r2SCAN run on orthorhombic GdAu in Immm, no. 71 finished: conventional cell volume (Z = 6) = 292.7 Å³
r2SCAN+D4 run on trigonal BiS2 in P-3m1, no. 164 (remark: doubtful: it relaxed to a cell whose proportions differ from the given one's by over 8%) finished: conventional cell volume = 73.53 Å³, number of formula units Z = 1, volume per atom = 24.51 Å³
PBE+D3(BJ) run on hexagonal HgZnSe2 in P63mc, no. 186 finished: conventional cell volume = 207.2 Å³, number of formula units Z = 2
r2SCAN run on V4Si in R32 finished: conventional cell volume (hexagonal axes, Z = 24) = 1544 Å³
r2SCAN+rVV10 run on orthorhombic La4AuO4I3 in Amm2, no. 38 finished: conventional cell volume (Z = 2) = 584.2 Å³
PBEsol run on tetragonal VCrW in I4mm, no. 107 finished: conventional cell volume (6 atoms) = 79.31 Å³
PBEsol run on ZrGa2-type TiAl2 finished: conventional cell volume (Z = 4) = 186.9 Å³, volume per atom = 15.57 Å³
r2SCAN run on triclinic NaC4N3 in P-1, no. 2 finished: conventional cell volume = 247.8 Å³, number of atoms in the cell = 16
PBEsol run on 2H-AlN finished: conventional cell volume (4 atoms) = 41.84 Å³
r2SCAN run on tetragonal FeZn in P4/nmm, no. 129 finished: conventional cell volume (4 atoms) = 51.24 Å³
rigid-ion Morse (force field) run on trigonal TiO2 in P3221, no. 154 finished: conventional cell volume = 172.7 Å³, number of atoms in the cell = 9, volume per atom = 19.19 Å³
HISS+SOC run on rhombohedral Mg4SSe2Te in R3m, no. 160 finished: conventional cell volume (hexagonal axes, 24 atoms) = 645.5 Å³